{"compound": "Zr4Ni5Ag3Sn4", "space_group": "P-43m", "method": "LDA", "remark": "doubtful: it includes the strain energy of another functional's geometry", "formation energy [eV/atom]": -0.31}
{"compound": "Zr8GeSi7", "space_group": "P21/m", "method": "r2SCAN", "formation energy [eV/atom]": -0.97}
{"compound": "Mo2Ag2Cu", "space_group": "I4mm", "method": "PET-OMat-S (machine-learned potential)", "formation energy [eV/atom]": 0.39}
{"compound": "FeSnSbO6", "space_group": "P-31c", "method": "r²SCAN+U", "formation energy [eV/atom]": -1.67}
{"compound": "Mn3Co2", "space_group": "R-3m", "method": "r2SCAN", "formation energy [eV/atom]": -0.13}
{"compound": "Sr3WSe6", "space_group": "C2/m", "method": "LAK", "remark": "doubtful: it includes the strain energy of another functional's geometry", "formation energy [eV/atom]": -1.24}
{"compound": "Cd3Zn5O8", "space_group": "Pm", "method": "AM05", "formation energy [eV/atom]": -1.33}
{"compound": "Co6InSb", "space_group": "P4/mmm", "method": "HSE06", "remark": "doubtful: it includes the strain energy of another functional's geometry", "formation energy [eV/atom]": -0.11}
{"compound": "Co7Ni2Cu", "space_group": "P3m1", "method": "PBEsol", "formation energy [eV/atom]": 0.02}
{"compound": "RbBa2USe5", "space_group": "Immm", "method": "r²SCAN+rVV10", "formation energy [eV/atom]": -1.85}
{"compound": "CsNa2AgO2", "space_group": "I4/mmm", "method": "MS0", "formation energy [eV/atom]": -1.06}
{"compound": "VMo2S6", "space_group": "Cmcm", "method": "r²SCAN+rVV10", "formation energy [eV/atom]": -0.98}
{"compound": "LaRuCoSi2", "space_group": "I-4m2", "method": "HSE06", "remark": "doubtful: it includes the strain energy of another functional's geometry", "formation energy [eV/atom]": -0.80}
{"compound": "Ga3PNSb", "space_group": "Cm", "method": "mBEEF", "remark": "doubtful: it includes the strain energy of another functional's geometry", "formation energy [eV/atom]": -0.06}
{"compound": "Cs2UNp2S6", "space_group": "C2/m", "method": "r²SCAN+rVV10", "formation energy [eV/atom]": -1.91}
{"compound": "Cu6FeTiSe8", "space_group": "P-42m", "method": "r2SCAN", "formation energy [eV/atom]": -0.47}
{"compound": "Y2FeNiC", "space_group": "P4/mmm", "method": "r2SCAN", "formation energy [eV/atom]": -0.23}
{"compound": "YPtCuAl2", "space_group": "I4mm", "method": "r2SCAN", "formation energy [eV/atom]": -0.82}
{"compound": "Cu2NiGeS4", "space_group": "I-4", "method": "r²SCAN+rVV10", "formation energy [eV/atom]": -0.46}
{"compound": "SrMg2InSi", "space_group": "I4mm", "method": "r2SCAN", "formation energy [eV/atom]": -0.39}
{"compound": "CaNi3Zn2", "space_group": "P6/mmm", "method": "PET-OMat-S (machine-learned potential)", "formation energy [eV/atom]": -0.28}
{"compound": "K2Na2Sn3S8", "space_group": "C2/c", "method": "r²SCAN+rVV10", "formation energy [eV/atom]": -0.97}
{"compound": "Au2SnSb", "space_group": "R-3m", "method": "PBEsol", "formation energy [eV/atom]": -0.10}
{"compound": "Ni3Pt2Zn4", "space_group": "C2/m", "method": "r2SCAN", "formation energy [eV/atom]": -0.34}
{"compound": "Tm3Co4Ge13", "space_group": "Pm-3n", "method": "r2SCAN", "formation energy [eV/atom]": -0.32}
{"compound": "Zr2PdN", "space_group": "R3m", "method": "PET-OMAD-S (machine-learned potential)", "formation energy [eV/atom]": -1.24}
{"compound": "NaLiScF5", "space_group": "C2/c", "method": "r2SCAN", "formation energy [eV/atom]": -3.67}
{"compound": "Ti8PdAg3", "space_group": "P4/mmm", "method": "r2SCAN", "formation energy [eV/atom]": -0.14}
{"compound": "InAlS3", "space_group": "Cmc21", "method": "rVV10", "formation energy [eV/atom]": -0.95}
{"compound": "Mn6ZnSn", "space_group": "P-6m2", "method": "PBEsol", "remark": "not the ground state", "formation energy [eV/atom]": 0.18}
{"compound": "Ru2CoAl2", "space_group": "I4/mmm", "method": "PBEsol", "formation energy [eV/atom]": -0.21}
{"compound": "KGaSi", "space_group": "P63/mmc", "method": "r2SCAN", "formation energy [eV/atom]": -0.19}